- damiaoite (PtIn2), vanadium-on-platinum substitution, substituted fraction x = 1/8: r2SCAN+D3(BJ)-ATM substitution energy 3.07 eV